LaCo4Ga8 in I4/mmm
functional: r2SCAN
energy above the hull (EAH): 76 meV/atom
E_coh per atom: 3.77 eV/atom
N(EF): 0.52 per eV per atom
band value of the electronic specific heat coefficient: 15.9 mJ/(mol K²)
ρ: 7.97 g/cm3

MgTi2Pt2 in P4/mbm
functional: PBEsol+DMFT
γel: 7.255 mJ/(mol K²)

Ca2LaCu2Al7 in R-3m
functional: r2SCAN
energy above the hull (EAH): 7 meV/atom
E_coh per atom: 3.84 eV/atom
N(EF): 0.38 per eV per atom
band value of the electronic specific heat coefficient: 10.7 mJ/(mol K²)
ρ: 3.83 g/cm3

Cs2BaThS4 in P2/m
functional: r²SCAN+rVV10
heat capacity at 50 K and constant volume: 84.0 J/(mol K)
heat capacity at 100 K and constant volume: 143.2 J/(mol K)
heat capacity at 200 K and constant volume: 180.8 J/(mol K)
heat capacity at 298 K and constant volume: 190.4 J/(mol K)
heat capacity at 600 K and constant volume: 197.6 J/(mol K)
heat capacity at 1000 K and constant volume: 198.4 J/(mol K)

LaInS3 in Pnma, element: In
functional: r²SCAN+rVV10, harmonic
high-to-low edge ratio of the lowest-lying vibrational band gap at the r2SCAN level (1 if no gap opens): 1
r2SCAN-calculated energy of zero-point motion: 33.6 meV/atom
vibrational entropy S_vib at 298 K (r2SCAN): 162.0 J/(mol K)
average vibrational frequency of In (r2SCAN): 122 cm^-1
mean force constant of In (r2SCAN): 129 N/m
1D u_rms(In) at 0 K (r2SCAN): 0.0388 angstrom

W2VSi6 in C222
functional: PBEsol+DMFT
γel: 6.093 mJ/(mol K²)

Sr2Au3Sb in Fmmm
functional: r2SCAN
energy above the hull (EAH): 43 meV/atom
E_coh per atom: 3.60 eV/atom
N(EF): 0.33 per eV per atom
band value of the electronic specific heat coefficient: 4.74 mJ/(mol K²)
ρ: 9.13 g/cm3
energy of formation including the spin-orbit interaction: -0.859 eV/atom

Sr2MnNpS6 in P21/c
functional: r2SCAN
energy above the hull (EAH): 58 meV/atom
E_coh per atom: 4.63 eV/atom
N(EF): 0.05 per eV per atom
band value of the electronic specific heat coefficient: 1.1 mJ/(mol K²)
ρ: 4.70 g/cm3
energy of formation including the spin-orbit interaction: -1.747 eV/atom

Co5Si in P4/mmm
functional: PBEsol+DMFT
γel: 90.84 mJ/(mol K²)

In3Sn in Fm-3m
functional: r2SCAN
E_coh per atom: 2.54 eV/atom
N(EF): 0.43 per eV per atom
band value of the electronic specific heat coefficient: 4.08 mJ/(mol K²)
ρ: 7.14 g/cm3
energy of formation including the spin-orbit interaction: 0.075 eV/atom

Ti4N3 in I4/mmm
functional: PBEsol+DMFT
γel: 10.878 mJ/(mol K²)

HfTi2Te6 in P-31m
functional: PBEsol+DMFT
γel: 10.215 mJ/(mol K²)